Formula, Symmetry, Theory, Result
trigonal SnMg4SiO8, "P3m1, No. 156", BLYP+D3, volume of the conventional unit cell 164.5 Å³; number of formula units Z 1; volume per atom 11.75 Å³
monoclinic La4N2Te3, "C2/c, No. 15", r2SCAN+SOC, cell volume 1051 Å³; number of formula units Z 4
monoclinic Si2SnGe, "P21/m, No. 11", PBEsol, volume of the unit cell 383.4 Å³; number of atoms in the cell 16; volume per atom 23.96 Å³
triclinic scandium thiophosphate, "P-1, No. 2", r2SCAN+D3(BJ)-ATM, unit cell volume (12 atoms) 264.5 Å³
Cu2GaAlO4, C2/m, SevenNet-l3i5 (machine-learned potential), cell volume (16 atoms) 172.4 Å³
tetragonal InSn intermetallic, "P4/mmm, No. 123", AM05, unit cell volume (Z = 1) 52.86 Å³; volume per atom 26.43 Å³
orthorhombic HfZrNb2O8 (hafnium zirconium niobium oxide), "C222, No. 21", PBEsol, volume of the unit cell 323.6 Å³; number of atoms in the cell 24; volume per atom 13.48 Å³
tetragonal CrMoO6 (chromium molybdenum oxide), "P4/mbm, No. 127", PBEsol, cell volume V 192.6 Å³; number of formula units Z 2